{"compound": "ZnSnP2(110) [I-42d] deposited on Ge(110) [Fd-3m]", "method": "r²SCAN+rVV10", "work of separation [J/m²]": 2.19, "shortest distance across [Å]": 2.35, "interface dipole [eV]": -0.01}
{"compound": "SrS(100) [Fm-3m] deposited on Y3Al5O12(100) [Ia-3d]", "method": "r²SCAN+rVV10", "work of separation [J/m²]": 0.908, "shortest distance across [Å]": 2.25, "interface dipole [eV]": -0.361}
{"compound": "TeO2(100) [P41212] deposited on NaCl(100) [Fm-3m]", "method": "r²SCAN+rVV10", "work of separation [J/m²]": 0.244, "shortest distance across [Å]": 2.36, "interface dipole [eV]": -0.552}
{"compound": "Sb2Te3(0001) [R-3m] deposited on MgAl2C2(0001) [P-3m1]", "method": "r²SCAN+rVV10", "work of separation [J/m²]": 0.482, "shortest distance across [Å]": 2.92, "interface dipole [eV]": 0.717}
{"compound": "Ni3Se2(11-20) [R32] deposited on BaPdS2(110) [Cmcm]", "method": "r²SCAN+rVV10", "remark": "this method failed a lab check: work of separation", "work of separation [J/m²]": 1.61}
{"compound": "NbN(100) [Fm-3m] deposited on Sn(100) [I41/amd]", "method": "r²SCAN+rVV10", "work of separation [J/m²]": 1.13, "shortest distance across [Å]": 3.02, "contact potential [eV]": -0.91}
{"compound": "PrMg2(111) [Fd-3m] deposited on Cu2O(111) [Pn-3m]", "method": "r²SCAN+rVV10", "remark": "this method failed a lab check: work of separation", "work of separation [J/m²]": 2.69}
{"compound": "Hf(0001) [P63/mmc] deposited on Er(0001) [P63/mmc]", "method": "r²SCAN+rVV10", "work of separation [J/m²]": 3.07, "shortest distance across [Å]": 3.04, "contact potential [eV]": 1.28}
{"compound": "Al(111) [Fm-3m] deposited on TaO2(100) [P42/mnm]", "method": "r²SCAN+rVV10", "work of separation [J/m²]": 1.40, "shortest distance across [Å]": 1.81, "contact potential [eV]": -0.157}
{"compound": "SrCaGe(001) [Pnma] deposited on ZnAs2(100) [P21/c]", "method": "r²SCAN+rVV10", "work of separation [J/m²]": 0.954, "shortest distance across [Å]": 2.47, "interface dipole [eV]": -1.47}
{"compound": "SrCaSi(001) [Pnma] deposited on Al2O3(0001) [R-3c]", "method": "r²SCAN+rVV10", "work of separation [J/m²]": 2.10, "shortest distance across [Å]": 2.34, "interface dipole [eV]": 1.20}
{"compound": "Ar(111) [Fm-3m] deposited on CaGa4O7(100) [C2/c]", "method": "r²SCAN+rVV10", "work of separation [J/m²]": 0.185, "shortest distance across [Å]": 3.15, "interface dipole [eV]": -0.311}
{"compound": "SrNb4O6(001) [P4/mmm] deposited on GaP(110) [F-43m]", "method": "r²SCAN+rVV10", "remark": "this method failed a lab check: work of separation", "work of separation [J/m²]": 0.87}
{"compound": "NbRu(101) [P4/mmm] deposited on ZnTe(100) [F-43m]", "method": "r²SCAN+rVV10", "remark": "this method failed a lab check: work of separation", "work of separation [J/m²]": 1.76}
{"compound": "Zr(10-11) [P63/mmc] deposited on NbB(010) [Cmcm], coincidence cell 2", "method": "r²SCAN+rVV10", "work of separation [J/m²]": 4.50, "shortest distance across [Å]": 2.73, "contact potential [eV]": -0.240}
{"compound": "Cmcm NiB(010) on Fm-3m GeTe(100)", "method": "r²SCAN+rVV10", "remark": "this method failed a lab check: work of separation", "work of separation [J/m²]": 1.37}
{"compound": "PbTe(100) [Fm-3m] deposited on PbTiO3(100) [Pm-3m]", "method": "r²SCAN+rVV10", "work of separation [J/m²]": 0.516, "shortest distance across [Å]": 2.72, "interface dipole [eV]": 0.340}
{"compound": "film of Co(0001) on orthorhombic perovskite-structured NaTaO3(120)", "method": "r²SCAN+rVV10", "remark": "this method failed a lab check: a work of adhesion's change between two substrates", "work of separation [J/m²]": 1.03, "work of adhesion (at most twice the metal's surface energy) [J/m²]": 1.03, "contact angle [degrees]": 127}
{"compound": "C2/m Al2O3(100) on P-42m AgIn5Se8(001)", "method": "r²SCAN+rVV10", "work of separation [J/m²]": 0.361, "shortest distance across [Å]": 2.49, "interface dipole [eV]": -0.122}
{"compound": "Im-3m Ta(110) on P6/mmm YB2(10-11)", "method": "r²SCAN+rVV10", "work of separation [J/m²]": 3.60, "shortest distance across [Å]": 2.37, "contact potential [eV]": 1.61}
{"compound": "SrPd5(0001) [P6/mmm] deposited on ZnS(110) [F-43m]", "method": "r²SCAN+rVV10", "remark": "this method failed a lab check: work of separation", "work of separation [J/m²]": 1.53}
{"compound": "Zn2SnO4(001) [Imma] [spinel (100)] deposited on ZnRh2O4(100) [Fd-3m]", "method": "r²SCAN+rVV10", "work of separation [J/m²]": 1.83, "shortest distance across [Å]": 1.87, "interface dipole [eV]": -0.76}
{"compound": "HoS(100) [Fm-3m] deposited on Co(100) [Fm-3m]", "method": "r²SCAN+rVV10", "work of separation [J/m²]": 2.06, "shortest distance across [Å]": 2.50, "contact potential [eV]": -2.11}
{"compound": "Mo3B2(100) [P4/mbm] deposited on Sn(100) [I41/amd]", "method": "r²SCAN+rVV10", "work of separation [J/m²]": 3.28, "shortest distance across [Å]": 2.65, "contact potential [eV]": -0.33}